Calculated properties

Task: estimate the rVV10 result for ordered TlGaSe1.5Te0.5 (space group R3m) (+1.6% isotropic strain within the (0001) plane) (remark: without LO-TO splitting).
Answer: highest optical phonon frequency at Γ 252 cm⁻¹

Task: estimate the GGA-PBEsol result for the PdNiIn2Bi(11-20) surface (space group P3m1) (8.9-Å-thick slab).
Answer: computed band-gap energy 0.00 eV

Q: What does r²SCAN with HSE06 band edges give for Si on Ga's site in RbGaCr2O8 (space group C2/m) (remark: further charges may be stable)?
A: The zero-phonon energy for hole capture at a centre of charge 0 is 2.52 eV, the dFC (hole capture, initial charge state 0) is 0.73 eV, the average phonon energy for hole capture in charge state 0 is 94 meV, the lower limit on the Huang–Rhys factor for hole capture by a center of charge 0 is 7.7, the classical activation energy for non-radiative capture of a hole by the defect with charge 0 is 1.10 eV and the photoluminescence peak energy for radiative recombination of a valence-band hole with the defect in charge state 0 is 1.79 eV.

Task: estimate the r²SCAN result for BiGaAl2O6 (space group C2/c).
Answer: E_above_hull 112 meV per atom, atomisation energy per atom 5.34 eV/atom, theoretical density 5.66 g/cm^3 and formation enthalpy with spin-orbit coupling -2.354 eV/atom